DFT results

ErNi4B (P6/mmm, no. 191) by DFT-r2SCAN => energy below which phonons contribute half of the electrical resistivity at 77 K 13 meV
YPtSn (P-62m, no. 189) by PBEsol with spin–orbit coupling => energy below which phonons contribute half of the electrical resistivity at 77 K 9.5 meV